First-principles data

Formula & Method & Result \\
\hline
F-43m ZnS(110) on Cmce P(010) & r2SCAN+rVV10 with HSE06 band edges & VBO (ZnS − P) -2.09 eV; CBO (ZnS − P) 0.925 eV \\
rhombohedral Bi2Se3(0001)/tetragonal BaTiO3(110) junction & r2SCAN+rVV10 with HSE06 band edges & VBO (Bi2Se3 − BaTiO3) 1.07 eV; CBO (Bi2Se3 − BaTiO3) -1.99 eV \\